| Compound | Space group | Method | Relative increase in magnetic moments upon 1% volume expansion [%] |
|---|---|---|---|
| CuRu2O6 | P42/mnm | r2SCAN | 2.91 |